DFT results

* Sr3Ga2P4 (No. 15), Ga vacancy (V_Ga): r2SCAN with HSE06 band edges (+3/+1) CTL above the VBM 0.20 eV, (+3/+1) CTL below the CBM 1.57 eV, (+1/−3) CTL above the VBM 0.78 eV, (+1/−3) CTL below the CBM 1.00 eV
* Y4ZrN5 (No. 87): DFT (r2SCAN) room-temperature resistivity 23 uOhm cm
* Cs2RbCd2Cl7 (No. 139): r2SCAN+rVV10 mean atomic volume 31 A^3/atom
* Sc3SeP2 (Immm): DFT-PBEsol mean atomic volume 19 A^3/atom
* Na2MgMn2P2F2 (No. 164): r2SCANh energy gap at the r²SCANh level 2.04 eV, minimum direct gap minus fundamental gap from r2SCANh 0.00 eV
* Ba4FeRe2O12 (No. 12): hybrid DFT (HSE06) computed minimum vertical gap between the valence and conduction bands 1.23 eV, computed fundamental gap including spin–orbit effects 1.18 eV
* Fe12O13 (No. 1), 600 K: r2SCAN+U median mean free path of heat carriers 14 nm, median group speed of heat-conducting phonon modes 3.2 km/s, median relaxation time τ of the heat carriers 3.4 ps
* Rb5OBr (C2/c): r2SCAN+rVV10 O 2p PDOS at EF (states/eV/O atom) 0.066, Br 4p PDOS at EF (states/eV/Br atom) 0.036
* ordered GaAs0.625Sb0.375 (No. 25), neutral As on the Ga site (As_Ga) (site 1 of 6), supercell of 32 atoms: DFT (r2SCAN) net spin magnetic moment per cell 0.072 Bohr magnetons, largest local spin magnetic moment μ_spin 0.011 Bohr magnetons
* FrSc(SeO4)2 (No. 147), Zn on the Sc site (Zn_Sc): r2SCAN with HSE06 band edges (remark: further charges may be stable) zero-phonon line energy E_ZPL for capture of an electron by the defect with charge 0 4.32 eV, relaxation energy E_rel (electron capture, initial charge 0) 1.57 eV, avg. phonon energy (e⁻ capture at q = 0) 53 meV, lower bound on the Huang–Rhys factor S for electron capture in charge state 0 29.4, classical barrier for electron capture by multiphonon emission at a center of charge 0 1.20 eV, luminescence band maximum for radiative capture of an electron by the defect with charge 0 2.75 eV
* BaCa2Ga2 (No. 12): DFT (r2SCAN) avg. Bader vol. (Ba) 35.6 Å³, avg. Bader vol. (Ca) 26.2 Å³, avg. Bader vol. (Ga) 41.9 Å³
* Sr4CuIn3 (No. 25): DFT (r2SCAN) imaginary dielectric function ε2 (interband only) at 0.5 eV 41, imaginary dielectric function ε2 (interband only) at 0.75 eV 32, imaginary dielectric function ε2 (interband only) at 1 eV 21, imaginary dielectric function ε2 (interband only) at 1.25 eV 18, imaginary dielectric function ε2 (interband only) at 1.5 eV 17, imaginary dielectric function ε2 (interband only) at 2 eV 9.5
* Ba2Mn2Fe7GaO16 (No. 7): r2SCAN+U E_f -2.0 eV/atom
* Rb2Sb4S7 (P21/c): DFT (r2SCAN) shear modulus 11 GPa, modulus of elasticity in tension 26 GPa
* Cs3MnH6 (No. 225): DFT (r2SCAN) total magnetic moment per atom 0.4 μB per atom
* Bi2V3(PO4)6 (No. 1): r2SCAN+U effective mass of electrons 21.00 m_0